Computed values

r2SCAN+rVV10 gives ZnLa2Se (space group Cmcm) an energy of formation of -1.2 eV/atom. r2SCAN+U and HSE06 gives W2NiLa2Ba2O12 (space group R-3m) (remark: has imaginary modes) an electronic permittivity of 4.45, a refractive index of 2.11, a birefringence of 0.087, a reflectance below the gap of 0.127, an electronic polarisability of 32.3 Å³ per formula unit and a highest polar longitudinal frequency of 860 cm-1. r2SCAN+rVV10 gives Cs2O2Br (space group C2/m) an energy above hull of 36 meV/atom, a cohesive energy of 3.15 eV/atom and a density of 3.85 g/cm³. r2SCAN predicts that Sr2Mg3 (space group Fdd2) has a bulk modulus of 22 GPa. r2SCAN predicts that Ni5HfSi (space group P4/mmm) has a volume of 12 Å³/atom. r2SCAN gives the (1-10) facet of Rh7BiBa8F40 (space group P-1) a surface energy of 0.7 J/m2. r2SCAN+rVV10 gives GaGe2Bi (space group I-42d) a mean Bader charge (Ga) of 0.34 e, a mean Bader charge (Ge) of -0.20 e and a mean Bader charge (Bi) of 0.06 e. r2SCAN predicts that alpha-PbO2-type zinc(II) fluoride has a rms displacement at 298 K (Zn, a) of 0.089 Å, a rms displacement at 298 K (Zn, b) of 0.087 Å, a rms displacement at 298 K (Zn, c) of 0.083 Å, a rms displacement at 298 K (F, a) of 0.106 Å, a rms displacement at 298 K (F, b) of 0.103 Å and a rms displacement at 298 K (F, c) of 0.099 Å.